When monoclinic LaAu₃Si₂ [C2/m] is calculated with DFT-r2SCAN, the absorptive part of the interband relative permittivity at 0.5 eV is 66, the absorptive part of the interband relative permittivity at 0.75 eV is 39, the absorptive part of the interband relative permittivity at 1 eV is 31, the absorptive part of the interband relative permittivity at 1.25 eV is 27, the absorptive part of the interband relative permittivity at 1.5 eV is 24 and the absorptive part of the interband relative permittivity at 2 eV is 19.

When monoclinic CaNi₃P₂ [C2/m] is calculated with DFT-r2SCAN, the ω_p is 2.48 eV, the v_F,rms is 2.41 ×10⁵ m/s, the resistivity–mean free path product (ρλ) is 21.7 ×10⁻¹⁶ Ω m², the lowest Drude plasma frequency is 1.78 eV, the maximum Drude plasma frequency is 3.07 eV and the best-axis ρλ is 14.2 ×10⁻¹⁶ Ω m².

When tetragonal AlBN₂ [P4̄m2] (+1.5% biaxial strain in (110), no Poisson relaxation) is calculated with DFT-HSE06, the calculated min. direct gap is 4.430 eV.

When a 2D form of rhombohedral Y₂GeCl₂ [R3̄m] (thickness of 2 layers) is calculated with HSE06+D3, the cleaving energy is 0.17 J m⁻².

We ran DFT-HSE06 on cubic Dy₂V₂O₇ [Fd3̄m] (remark: 4f moments left out) and found that its largest site-resolved magnetic moment is 0.83 Bohr magnetons, its magnetisation μ_0M is 0.19 T and its ferromagnetic stabilization energy relative to the lowest competing magnetic order is 5 meV per magnetic atom.

When triclinic AgAuCF₆ [P1̄] is calculated with a learned potential, harmonic, on a structure that the potential relaxed and DFT didn't, the MLIP-predicted lowest ω_opt(Γ) (< 0 if imaginary) is 4 cm-1, the highest Γ-point phonon frequency without LO-TO splitting (machine-learning potential) is 1352 cm-1, the lowest phonon frequency at cell-doubling wavevectors from a machine-learning potential (negative if imaginary) is 1 cm-1 and the highest phonon frequency from a machine-learned interatomic potential is 1352 cm-1.

We ran HSE06+BSE on tetragonal ordered RbO₄I₀.₅Br₀.₅ [I4̄m2] (P = 2.5 GPa) and found that its binding energy E_b of the lowest-energy direct exciton is 2.827 eV and its excitation energy of the lowest-lying bright excitonic state is 3.173 eV.

We ran DFT-r2SCAN on a (0001) slab of hexagonal Cr₂GeB [P6₃/mmc] and found that its surface energy γ is 2.04 J m⁻².

We ran DFT-r2SCAN on Cs2Cd2O3 [P21/c] and found that its mean atomic volume is 20.7 Å3/atom.

We ran DFT-PBEsol on a neutral Zn self-interstitial in rhombohedral YCo₂Zn [R3m] (32-atom supercell) and found that its DOS within ~0.4 eV of E_F is 0.966 states/eV per atom, its spin polarization P close to the Fermi level is -25.86 %, its total magnetic moment per cell is 15.36 Bohr magnetons and its highest spin magnetic moment among all atomic sites is 1.294 Bohr magnetons.

When the O vacancy in sinoite (Si₂N₂O) is calculated with DFT-r2SCAN, the metastable (2+/1+) level relative to the valence band maximum is 0.87 eV and the metastable (1+/0) level relative to the valence band maximum is 0.43 eV.

We ran r2SCAN with HSE06 band edges on substitutional Al on the Mg site in orthorhombic BiMg₂O₂(PO₄) [Pnma] (4c position, (x, y, z) = (0.4, 0.25, 0.19), growth chemical potentials minimizing the defect's E_form) (remark: further charges may be stable) and found that its formation energy E_f of the defect with charge +1 for a Fermi level at the top of the valence band is -1.88 eV, its formation energy E_f of the defect with charge 0 for a Fermi level at the top of the valence band is 2.02 eV and its formation energy E_f of the defect with charge -1 for a Fermi level at the top of the valence band is 7.32 eV.

We ran DFT-r2SCAN on hexagonal Zr₃Rh₂PtZn₃ [P6̄2m] and found that its mean interband ε″ (800–2500 nm) is 44.

We ran DFT-r2SCAN on BiV2SbO8 [C2] and found that its calculated band gap is 2.85 eV.

When CsSc13Hf6S32 [P2/m] is calculated with r2SCAN+rVV10, the total magnetic moment per atom is 0.00 Bohr magnetons per atom.

When zavaritskite (BiOF) [P4/nmm] is calculated with r2SCAN shifted to the HSE06 gap, the static refractive index n(0) is 2.13, the electronic part of the relative permittivity (ε_el) is 4.52, the RI at 589 nm is 2.18, the long-wavelength Δn is 0.091, the birefringence at 589 nm is 0.101 and the Abbe number V_d is 29. Experiment gives BiOF (P4/nmm) a refractive index of 2.213 (zavaritskite, at 589 nm).

We ran r2SCAN+rVV10 on the (211) surface of BeGeP2 [I-42d] and found that its surface energy γ is 1.38 J m⁻².

We ran r2SCAN+rVV10 on trigonal Ba₃Se₂S [P3̄m1] and found that its shortest Ba–S distance is 3.22 Å and its shortest Ba–Se distance is 3.29 Å.

When tetragonal TaVFe₂ [P4/mmm] is calculated with DFT-r2SCAN, the density of states at the Fermi level with spin-orbit coupling is 0.82 per eV per atom and the cohesive energy per atom with spin-orbit coupling (SOC) is 5.37 eV per atom.

When ScAlN₂ (010) [wurtzite (10-10)] covered by titanium ditelluride (0001) is calculated with r2SCAN+rVV10, the smallest cross-interface atomic separation is 3.10 Å and the interfacial dipole is 1.38 eV.

When cubic NbFeIrAl [F4̄3m] is calculated with DFT-r2SCAN, the niobium 4d density of states at the Fermi energy per eV per niobium atom is 0.29, the iron 3d density of states at the Fermi energy per eV per iron atom is 0.45, the iridium 5d density of states at the Fermi energy per eV per iridium atom is 0.23 and the aluminum 3p density of states at the Fermi energy per eV per aluminum atom is 0.14.

We ran DFT-r2SCAN on Sr2Pt4Ge3Bi [P-4m2] and found that its abs(C_Q) for Bi is 389 MHz and its highest Bi NQR frequency is 64.8 MHz.

When tetragonal Cu₂FeSnS₄ [I4̄2m] is calculated with DFT-r2SCAN, the r.m.s. amplitude of thermal vibration of S along the c-axis at T = 298 K is 0.094 Å and the r.m.s. amplitude of thermal vibration of S transverse to the c-axis at T = 298 K is 0.099 Å.

When Yb2CN2O2 [P-3m1] is calculated with SevenNet-0 (machine-learned potential), the mean atomic volume is 14.5 Å3/atom.